Computed values

At the r2SCAN+rVV10 level, C$_6$H$_{18}$I$_4$N$_2$Pb (P2$_1$/c) shows an elastic constant (C46) of -2.7 GPa.
At the r²SCAN level, Ti6MoCu (Cmmm) shows a density of 5.754 g/cm³ and a mean distance to the nearest neighbour of 2.701 Å.
According to SevenNet-l3i5 (machine-learned potential), FePd3 (I4/mmm) (remark: without LO-TO splitting) has a top optical phonon of 203 cm⁻¹.
According to r²SCAN, Y$_3$Co$_8$Ni (R$\bar{3}$m) has a magnetisation of 0.74 T and a spin polarisation at Fermi level of -49 %.
According to DFT-LDA, GeClF$_3$ (Cmc2$_1$) (P = 3 GPa) (remark: doubtful) has a hole mass (harmonic mean over directions) of 2.050 m_e.
According to r²SCAN, Ga$_2$Ge$_2$O$_7$ (C2/m) (remark: has imaginary modes; without LO-TO splitting) has a top optical phonon of 1087 cm⁻¹.
At the r2SCAN+rVV10 level, Ge$_2$SiSe$_6$ (C2/c) shows an electrons per atom (filled shells, Ge 4s) of 1.3, a band centre from the valence band top (filled shells, Ge 4s) of -9.64 eV, an electrons per atom (filled shells, Ge 4p) of 2.3, an electrons per atom (filled shells, Si 3p) of 2.3, an electrons per atom (filled shells, Se 4p) of 4.4 and a band centre from the valence band top (filled shells, Se 4p) of -2.43 eV.
At the r²SCAN level, CsCu$_3$Te$_3$ (Pm$\bar{3}$n) shows an energy of formation of -0.42 eV per atom.
At the r²SCAN level, Sc$_4$Ni$_3$Ir (Pmmm) shows a states at Fermi level with spin-orbit coupling of 0.59 per eV per atom and a cohesive energy with spin-orbit coupling of 5.15 eV/atom.
At the r2SCAN + spin-orbit coupling level, mobile electrons in eulytine (Bi$_4$Si$_3$O$_{12}$) shows a Seebeck coefficient at 600 K (doping 1e+18 per cm³) of -755 μV/K, a Seebeck coefficient at 600 K (doping 1e+19 per cm³) of -556 μV/K, a Seebeck coefficient at 600 K (doping 1e+20 per cm³) of -358 μV/K and a Seebeck coefficient at 600 K (doping 1e+21 per cm³) of -159 μV/K.
At the r2SCAN + spin-orbit coupling level, YbZn$_2$Sb$_2$ (P$\bar{3}$m1) (remark: The undoped crystal's own electrons and holes change the coefficient by 10 μV/K or more up to 10²¹ per cm³ at 300 K, up to 10²¹ at 600 K and up to 10²¹ at 900 K, and the second set's often at heavier doping and lower temperature too. Those values, of which some even have their sign reversed, hang on the overlap, and on giving electrons and holes the same relaxation time. r2SCAN can close a real gap) shows a undoped conductivity over relaxation time (a, 300 K) of 93 ×10¹⁸ per Ω m s, a undoped conductivity over relaxation time (a, 600 K) of 140 ×10¹⁸ per Ω m s, a undoped conductivity over relaxation time (a, 900 K) of 190 ×10¹⁸ per Ω m s, a undoped conductivity over relaxation time (c, 300 K) of 25 ×10¹⁸ per Ω m s, a undoped conductivity over relaxation time (c, 600 K) of 33 ×10¹⁸ per Ω m s and a undoped conductivity over relaxation time (c, 900 K) of 40 ×10¹⁸ per Ω m s.
At the r2SCAN + spin-orbit coupling level, TlMgBr$_2$Cl (P4/mmm) shows a r2SCAN gap with the coupling of 3.41 eV.
At the r2SCAN+U level, a disordered solid solution of GdTi$_{0.75}$Sc$_{0.25}$O$_3$ (Pnma) shows a mixing energy of 3.2 meV/atom, an interaction parameter of 0.085 eV per shared site, a net spin moment of 1.25 μB/atom, a density of 6.97 g/cm³ and a volume above Vegard's law of 0.0 %.
According to r2SCAN+rVV10, P-3m1 BaMg2Bi2(0001) on R-3c Al2O3(0001) has a work of separation of 2.11 J/m², a shortest distance across of 2.23 Å and an interface dipole of 0.744 eV.
At the r²SCAN level, Ga4AsP3 (P-43m) shows a lattice thermal conductivity in its best direction at 300 K by the Boltzmann equation in r2SCAN of 50.25 W/(m K).
At the r²SCAN level, PdAl$_3$ (P2$_1$/m) (remark: metallic, and in good metals electrons carry most of the heat) shows an electronic thermal conductivity by Wiedemann Franz at 300 K of 62 W/(m K), a bulk over shear modulus of 2.78, a longitudinal sound speed of 5.79 km/s, a transverse sound speed of 2.85 km/s, a mean sound speed of 3.20 km/s, a Debye temperature of 382 K and a minimum lattice thermal conductivity of 1.0 W/(m K).
According to SCAN+rVV10, PbNb$_6$S$_{16}$ (Amm2) (P = 1 GPa) has a density of states within about 0.4 eV of the Fermi level of 0.285 states/eV per atom.
At the r2SCAN+rVV10 level, amorphous Si$_{19}$In$_{14}$As$_7$Se$_{60}$ (remark: a learned potential made the glass) shows a density of 4.112 g/cm³, a Young's modulus of 18.925 GPa, a mean coordination of 2.897, a mean bond length of 2.446 Å and a formation energy of -0.407 eV/atom.
At the r²SCAN level, La$_2$Zn$_3$Ga (Fmmm) shows a density of 6.46 g/cm³.
At the r²SCAN level, Mg$_2$Mn$_3$TiS$_8$ (C2/m) shows a nearest neighbours (Mn–S) of 2.39 Å, a nearest neighbours (Ti–S) of 2.40 Å and a nearest neighbours (Mg–S) of 2.43 Å.
At the r²SCAN level, Y$_2$NiIr$_4$Ga$_3$ (P$\bar{4}$m2) shows a sizes of spin moments (with spin-orbit coupling, Ni) of 0.57 μB and a net spin moment (with spin-orbit coupling) of 0.79 μB per formula unit.
According to r²SCAN, a (0001)-oriented surface of BaPd$_5$ (P6/mmm) (terminated by a half layer of BaPd$_2$ over 3 Pd) has an outer atoms move out from slab middle (Ba) of -0.33 Å and an outer atoms move out from slab middle (Pd) of -0.11 Å.
According to r2SCAN+rVV10, RbIn2PaBr8 (P2/m) has an energy above hull of 79 meV/atom, a cohesive energy of 3.41 eV/atom, a density of 4.37 g/cm³ and a formation energy with spin-orbit coupling of -1.346 eV/atom.
At the r2SCAN with HSE06 band edges level, Pb on the Bi site (PbBi) in Ba$_2$Bi$_2$O$_5$ (P2$_1$/c) (at the defect's most favorable μ limit) shows a formation energy with Fermi level in mid gap of 0.15 eV.